DFT results

[r²SCAN+rVV10] Si6GeCSn4 (C2): mean density of states in a window of roughly ±0.4 eV centred on EF = 0.105 states/eV per atom
[PBEsol] Y2AgGe2 (P4/mbm), neutral N interstitial, 30-atom cell: mean density of states in a window of roughly ±0.4 eV centred on EF = 0.391 states/eV per atom
[SOGGA] yttrium copper silicide YCuSi (No. 47), point defect Ga_Si, sublattice concentration 1/8: mean density of states in a window of roughly ±0.4 eV centred on EF = 0.535 states/eV per atom
[HSE03] Ti2VC2N (No. 12): mean density of states in a window of roughly ±0.4 eV centred on EF = 0.319 states/eV per atom
[r²SCAN+SOC] hafnium germanide Hf3Ge2 (No. 127), point defect Ru_Ge, sublattice concentration 1/12: mean density of states in a window of roughly ±0.4 eV centred on EF = 0.627 states/eV per atom
[HISS] ordered CaGa0.5Al0.5 (No. 63), neutral point defect V_Al, 32 atoms per supercell: mean density of states in a window of roughly ±0.4 eV centred on EF = 0.437 states/eV per atom
[mBEEF] η-AuSn4 (No. 68): mean density of states in a window of roughly ±0.4 eV centred on EF = 0.423 states/eV per atom
[WC] Sn7SSe5Te (R3m), on the lattice of Ge7SSe5Te: mean density of states in a window of roughly ±0.4 eV centred on EF = 0.196 states/eV per atom
[r2SCAN] NpAsS (No. 129), neutral point defect S_As, 24 atoms per supercell: mean density of states in a window of roughly ±0.4 eV centred on EF = 0.655 states/eV per atom, spin polarisation in the vicinity of the Fermi level = 70.57 %, highest spin moment of any atom = 3.677 Bohr magnetons
[r²SCAN+SOC] Sc6SbS4 (P21/m), Pb substituting for Sb, 1 in 4: mean density of states in a window of roughly ±0.4 eV centred on EF = 0.579 states/eV per atom
[PBEsol] vanadium manganese gallium carbide V3MnGa2C2 (No. 187): mean density of states in a window of roughly ±0.4 eV centred on EF = 0.654 states/eV per atom, spin polarisation in the vicinity of the Fermi level = 9.28 %, highest spin moment of any atom = 1.566 Bohr magnetons, relative energy E_rel (reference: P3m1 ordering) = 0.417 meV/atom
[HSE06] platinum palladium selenide PtPd4Se8 (No. 166), neutral point defect V_Pd (site 2 of 2), 52 atoms per supercell: mean density of states in a window of roughly ±0.4 eV centred on EF = 0.284 states/eV per atom
[r2SCAN] Zr4TaWAu2 intermetallic (No. 51), (2+2) SL: mean density of states in a window of roughly ±0.4 eV centred on EF = 0.864 states/eV per atom
[BEEF-vdW] YLu2Sc3Pd6 (Immm), +1% uniaxial strain along [001], other dimensions held: mean density of states in a window of roughly ±0.4 eV centred on EF = 0.701 states/eV per atom
[PBEsol] Nb2GaC MAX phase, point defect Cl_C, sublattice concentration 1/8: mean density of states in a window of roughly ±0.4 eV centred on EF = 0.458 states/eV per atom
[r2SCAN] gold copper gallium telluride AuCu2GaTe4 (No. 42): mean density of states in a window of roughly ±0.4 eV centred on EF = 0.519 states/eV per atom
[WC] SrGa6 intermetallic (No. 123), neutral point defect Sr_i, 28 atoms per supercell: mean density of states in a window of roughly ±0.4 eV centred on EF = 0.286 states/eV per atom
[HSEsol] vanadium tantalum niobium carbide VTaNbC3 (No. 156): mean density of states in a window of roughly ±0.4 eV centred on EF = 0.302 states/eV per atom
[PBEsol] Mn2FeCo intermetallic (No. 25), point defect Cr_Fe, sublattice concentration 1/8: mean density of states in a window of roughly ±0.4 eV centred on EF = 1.211 states/eV per atom
[HSE06] VAl intermetallic (No. 65): mean density of states in a window of roughly ±0.4 eV centred on EF = 0.468 states/eV per atom
[r2SCAN] francium potassium cadmium fluoride Fr2KCdF6 (No. 87) (remark: doubtful: the average over energy may be far from the value at the Fermi level itself, and can even change the other way): mean density of states in a window of roughly ±0.4 eV centred on EF = 0.570 states/eV per atom
[N12] Nb2WAlC2 (P63mc): mean density of states in a window of roughly ±0.4 eV centred on EF = 0.394 states/eV per atom
[BEEF-vdW] Sr2CaPt4Ga3 (C222), Au substituting for Pt (site 3 of 3), 1 in 12: mean density of states in a window of roughly ±0.4 eV centred on EF = 0.491 states/eV per atom
[HSE12s] Ni2GaSnAl (P2/m), 1 + 1 superlattice: mean density of states in a window of roughly ±0.4 eV centred on EF = 0.180 states/eV per atom
[PBEsol+D3(BJ)] Cu2CdSnSe2Te2 (No. 42): mean density of states in a window of roughly ±0.4 eV centred on EF = 0.131 states/eV per atom
[r²SCAN-L] HfPd3Al2 intermetallic (No. 164), point defect In_Pd (next to 7 Al, 1 Hf and 6 Pd), sublattice concentration 1/18: mean density of states in a window of roughly ±0.4 eV centred on EF = 0.464 states/eV per atom
[PBEsol] tungsten iron phosphide W2Fe3P (No. 194), neutral point defect Fe_P, 36 atoms per supercell: mean density of states in a window of roughly ±0.4 eV centred on EF = 1.222 states/eV per atom, spin polarisation in the vicinity of the Fermi level = -19.89 %, total spin magnetic moment of the cell = 13.14 Bohr magnetons, highest spin moment of any atom = 0.788 Bohr magnetons
[HSE06] scandium titanium carbide Sc8TiC6 (No. 1), well-separated dopants: mean density of states in a window of roughly ±0.4 eV centred on EF = 0.527 states/eV per atom
[r2SCAN] hafnium cobalt silicide Hf3Co4Si4 (No. 71), neutral point defect Co_Si (6-fold site), 33 atoms per supercell: mean density of states in a window of roughly ±0.4 eV centred on EF = 0.691 states/eV per atom
[rSCAN] Hf6CN (No. 163), neutral point defect H_i, 32 atoms per supercell: mean density of states in a window of roughly ±0.4 eV centred on EF = 0.610 states/eV per atom
[rMS-RPBEl] titanium tantalum aluminum carbide Ti2TaAlC2 (No. 156): mean density of states in a window of roughly ±0.4 eV centred on EF = 0.313 states/eV per atom
[r²SCAN+rVV10] potassium nickel bromide K2NiBr5 (No. 123), point defect Se_Br (5-fold site), sublattice concentration 1/20 (remark: doubtful: the cells may differ in a second way, such as a distortion that only some of them made, so their differences needn't come from the stated change): mean density of states in a window of roughly ±0.4 eV centred on EF = 0.231 states/eV per atom, spin polarisation in the vicinity of the Fermi level = 39.37 %, total spin magnetic moment of the cell = 1.5 Bohr magnetons, highest spin moment of any atom = 1.410 Bohr magnetons